Calculated properties

LaSF in P63/mmc / r²SCAN / unit cell volume (Z = 4) 282.0 Å³
Ge1 Si7 in Cm / r²SCAN / unit cell volume 327.1 Å³ / number of formula units Z 2
Co6InN3 in Pmm2 / r²SCAN / unit cell volume 450.9 Å³ / number of atoms in the cell 30
potassium hexafluoroosmate(V) in R-3 / GGA-PBEsol / unit cell volume (hexagonal axes) 369.1 Å³ / number of formula units Z 3 / volume per atom 15.38 Å³
S1 Se2 in P2<sub>1</sub> / rev-vdW-DF2 / unit cell volume 154.0 Å³ / number of atoms in the cell 6 / volume per atom 25.66 Å³
Hf4 Sc1 Ti1 in Amm2 / GGA-PBEsol / unit cell volume (12 atoms) 251.0 Å³
Ge1 La1 Mo1 O8 Y1 in I-4 / MACE-MPA-0 (machine-learned potential) / unit cell volume 315.3 Å³ / number of atoms in the cell 24
Ca3MgTiN4 in P-1 / r²SCAN / unit cell volume 261.9 Å³ / number of atoms in the cell 18
Al1 Bi1 F6 in R-3 / SevenNet-0 (machine-learned potential) / unit cell volume (hexagonal axes) 378.2 Å³ / number of atoms in the cell 24 / volume per atom 15.76 Å³
B2 YZn / MACE-MPA-0 (machine-learned potential) / unit cell volume 45.73 Å³ / number of atoms in the cell 2
L10 MnPd in P4/mmm / PET-OMat-S (machine-learned potential) / unit cell volume (2 atoms) 30.42 Å³
Ca1 I4 Sr1 in Cmmm / PET-MAD-S 1.6 (machine-learned potential) / unit cell volume 548.7 Å³ / number of atoms in the cell 12
InGa2BSb3P in Cm / CAM-B3LYP / unit cell volume (16 atoms) 402.4 Å³
K2 Ni1 P1 in P2<sub>1</sub>/m / r2SCAN+rVV10 / unit cell volume (8 atoms) 265.4 Å³ / volume per atom 33.18 Å³
Fr1 H2 Pd1 in Cmcm / GGA-PBEsol / unit cell volume 355.6 Å³ / number of formula units Z 4
sphalerite (zinc sulphide) / PET-OMat-S+D3(BJ) (machine-learned potential) / unit cell volume (Z = 4) 155.7 Å³ / volume per atom 19.46 Å³
Ag1 Ga1 Ir1 Ti1 in F-43m / r²SCAN / unit cell volume (Z = 4) 244.0 Å³
C3 Ta4 Zr2 in P3m1 / LDA / unit cell volume 127.3 Å³ / number of atoms in the cell 9
Ba1 Ge1 La2 N4 in Cmcm / r²SCAN / unit cell volume (Z = 4) 569.9 Å³
Au3 Ti1 Zn5 in P6<sub>3</sub>/mcm / r²SCAN / unit cell volume (18 atoms) 280.1 Å³ / volume per atom 15.56 Å³
In2PAs in P-4m2 / GGA-PBE / unit cell volume 111.3 Å³ / number of formula units Z 1
Cd1 Mg1 S1 Se1 in P6<sub>3</sub>mc / GGA-PBEsol / unit cell volume 202.6 Å³ / number of formula units Z 2
Pd2 Sc1 Zn1 in Fm-3m / r²SCAN / unit cell volume 252.0 Å³ / number of formula units Z 4
HgTe in Cmcm / r2SCAN+D4 / unit cell volume (Z = 4) 230.6 Å³